Within DFT-PBE, Na3AgO2 in R-3c is found to have a unit cell volume (hexagonal axes, 36 atoms) of 595.8 Å³ and a volume per atom of 16.55 Å³.
Within SevenNet-0 (machine-learned potential), BAl5As6 in Pmm2 is found to have a unit cell volume of 261.3 Å³, a number of atoms in the cell of 12 and a volume per atom of 21.78 Å³.
Within DFT-PBEsol, α-yttrium dicarbide is found to have a unit cell volume (Z = 2) of 80.78 Å³.
Within DFT-PBE, LaGa2 in P6/mmm is found to have a unit cell volume (3 atoms) of 72.89 Å³.
Within r2SCAN+rVV10, Hg2Tl7 in C2/m is found to have a unit cell volume (18 atoms) of 505.1 Å³.
Within SCAN, Ti4C2SnP in P-6m2 is found to have a unit cell volume of 109.3 Å³ and a number of atoms in the cell of 8.
Within r2SCAN+rVV10, IrCuIn4 in P4/mmm is found to have a unit cell volume of 125.7 Å³ and a number of formula units Z of 1.
Cs3CuO in P6_3/mmc was studied in DFT-PBEsol, where its unit cell volume equals 373.0 Å³ and its number of atoms in the cell equals 10.